Simulation summary

[DFT (PBEsol)] Ti3VW2Rh3Ga3 (#44) (remark: not the ground state): ΔE_mix vs. F-43m TiVRhGa and F-43m TiWRhGa = 9.531 meV atom⁻¹, ν (Hill average) = 0.341, longitudinal sound velocity vl (polycrystalline) = 5.253 km s⁻¹, isotropic aggregate VS = 2.582 km s⁻¹, Debye temperature from elastic wave velocities = 354.4 K